NiAl2 (Fm-3m) was studied in GGA-PBEsol, where its unit cell volume equals 178.6 Å³ and its number of atoms in the cell equals 12.

Within GGA-PBEsol, Br1 Fe2 P1 (R$\bar{3}$m, #166) is found to have a unit cell volume (hexagonal axes, Z = 3) of 175.0 Å³ and a volume per atom of 14.58 Å³.

Sr2GaTaO6 (I4/m) was studied in DFT-LDA, where its volume of the unit cell (Z = 2) equals 238.6 Å³.

Within SevenNet-l3i5 (machine-learned potential), LiCrSe2 (R-3m) is found to have a cell volume V (hexagonal axes) of 225.1 Å³ and a number of formula units Z of 3.

Within SevenNet-0 (machine-learned potential), As2 Nb1 Sb2 Zr3 (P$\bar{6}$m2, #187) is found to have a cell volume V (Z = 2) of 349.5 Å³.

Co1 Pd1 Ru1 Si6 (I4mm, #107) was studied in GGA-PBE, where its conventional cell volume (18 atoms) equals 264.5 Å³.

IrGe (P63/mmc) was studied in r²SCAN, where its unit cell volume equals 64.68 Å³, its number of formula units Z equals 2 and its volume per atom equals 16.17 Å³.

Within r²SCAN, Nb5 O15 Ta1 (P1, #1) is found to have a unit-cell volume (21 atoms) of 269.6 Å³.